First-principles data

Crystal & Symmetry & Functional & Result \\
\hline
Zn$_{3}$In$_{2}$F$_{8}$ & R$\bar{3}$m & HSE06 & calculated minimum direct band gap 3.95 eV \\
KLiCeO$_{3}$ & P2$_{1}$/m & r²SCAN & V/N 16.2 Å^3/atom \\
Mg$_{3}$In$_{4}$ & I4/mmm & r²SCAN & reflectance (λ = 450 nm) 88 %; reflectance (λ = 550 nm) 88 %; reflectance (λ = 633 nm) 87 %; reflectance (λ = 650 nm) 87 % \\
Sc$_{5}$Pd$_{2}$ & C2/c & r²SCAN & G 16 GPa; Young's modulus 44 GPa \\